{"compound": "ScSi", "space_group": "Cmcm, orthorhombic", "method": "r²SCAN", "conventional cell volume [Å³]": 290.1, "number of formula units Z": 8}
{"compound": "Pb5Se2Te4Zn", "space_group": "P3m1, trigonal", "method": "r2SCAN+SOC", "cell volume V (12 atoms) [Å³]": 483.5}
{"compound": "h-Al2Ti", "method": "HSE", "unit cell volume [Å³]": 188.2, "number of atoms in the cell": 12}
{"compound": "MnO14Rb3Rh2Sn4", "space_group": "P-1, triclinic", "method": "r²SCAN", "cell volume [Å³]": 397.7, "number of formula units Z": 1, "volume per atom [Å³]": 16.57}
{"compound": "Bi2O3", "space_group": "R3m, rhombohedral", "method": "r2SCAN+D3(BJ)", "conventional cell volume (hexagonal axes, Z = 3) [Å³]": 275.8}
{"compound": "MgRh2Ta", "space_group": "P4/mmm, tetragonal", "method": "OFR2", "volume of the conventional unit cell [Å³]": 61.41, "number of atoms in the cell": 4}
{"compound": "BaK2O2", "space_group": "R-3m, rhombohedral", "method": "r2SCAN+D4", "unit cell volume (hexagonal axes) [Å³]": 348.6, "number of atoms in the cell": 15}
{"compound": "BiInO3", "space_group": "Pnma", "method": "GGA-PBEsol", "unit-cell volume [Å³]": 272.8, "number of atoms in the cell": 20}
{"compound": "cubic BaO3Sn", "method": "GGA-PBE", "cell volume (Z = 1) [Å³]": 73.08, "volume per atom [Å³]": 14.62}
{"compound": "B4Cd2Zr3", "space_group": "P-3m1, trigonal", "method": "r²SCAN", "volume of the unit cell (9 atoms) [Å³]": 127.9}
{"compound": "NbB2", "space_group": "P63/mmc", "method": "r²SCAN", "cell volume V (Z = 4) [Å³]": 118.4}
{"compound": "Sc2Mn2Ni3Rh", "space_group": "Fmmm", "method": "HSE", "remark": "doubtful: the cell isn't fully relaxed", "volume of the unit cell [Å³]": 473.6, "number of formula units Z": 4}
{"compound": "Cd3N4W", "space_group": "I-42m, tetragonal", "method": "GGA-PBEsol", "unit-cell volume (16 atoms) [Å³]": 240.4, "volume per atom [Å³]": 15.02}
{"compound": "ordered Sn0.375Si0.625", "space_group": "R3m, rhombohedral", "method": "MS1", "volume of the conventional unit cell (hexagonal axes, 24 atoms) [Å³]": 611.3}
{"compound": "La4InSbS9", "space_group": "P41212", "method": "BLYP", "volume of the conventional unit cell (Z = 8) [Å³]": 3325, "volume per atom [Å³]": 27.71}
{"compound": "HgMg2O3", "space_group": "P4/nmm, tetragonal", "method": "r²SCAN", "unit cell volume [Å³]": 137.8, "number of formula units Z": 2}
{"compound": "CV2W", "space_group": "Cmcm, orthorhombic", "method": "rev-vdW-DF2", "unit cell volume [Å³]": 180.2, "number of formula units Z": 4}
{"compound": "HfNbS4", "space_group": "P2/m, monoclinic", "method": "r2SCAN+D3(BJ)", "volume of the conventional unit cell [Å³]": 124.1, "number of atoms in the cell": 6}
{"compound": "Ag3AsO4", "space_group": "P-43n, cubic", "method": "TPSS", "unit cell volume (16 atoms) [Å³]": 235.0}
{"compound": "In6SSe5", "space_group": "P3m1, trigonal", "method": "PET-OMAD-S+D3(BJ) (machine-learned potential)", "conventional cell volume [Å³]": 322.2, "number of formula units Z": 1}
{"compound": "normal spinel Mg2SnO4", "space_group": "Fd-3m", "method": "MACE-MPA-0 (machine-learned potential)", "conventional cell volume (Z = 8) [Å³]": 650.8}
{"compound": "CaGeRh3Si", "space_group": "P-6m2, hexagonal", "method": "PET-OMAD-S (machine-learned potential)", "unit cell volume [Å³]": 97.81, "number of formula units Z": 1, "volume per atom [Å³]": 16.30}
{"compound": "O12Ta2Y5", "space_group": "C2/m, monoclinic", "method": "GGA-PBEsol", "unit cell volume (Z = 2) [Å³]": 501.0}
{"compound": "Ag2CdPt", "space_group": "P4mm, tetragonal", "method": "r²SCAN", "unit cell volume (4 atoms) [Å³]": 68.97}